AgIr3 (Pm-3m); DFT-PBE; cell volume V: 60.48 Å³; number of atoms in the cell: 4; volume per atom: 15.12 Å³
EuCd₂As₂ (P-3m1, No. 164); DFT-PBE; cell volume V (Z = 1): 127.7 Å³
Ir2PdNiSi4 (Pm); SevenNet-l3i5 (machine-learned potential); cell volume V (Z = 1): 113.3 Å³
ScAgS₂ (P-42₁m, No. 113); r²SCAN+rVV10; cell volume V: 152.9 Å³; number of atoms in the cell: 8
CrFePt2 (Pmm2); DFT-PBEsol (remark: not the ground state; doubtful); cell volume V (4 atoms): 52.73 Å³; volume per atom: 13.18 Å³
SnTa₂O₆ (C2/c, No. 15); DFT-HSE06; cell volume V (Z = 4): 467.7 Å³
ScAuP (P-62m, No. 189); PET-OMat-S (machine-learned potential); cell volume V (9 atoms): 156.8 Å³
Os₆RhIr (P-6m2, No. 187); DFT-r2SCAN; cell volume V: 111.8 Å³; number of atoms in the cell: 8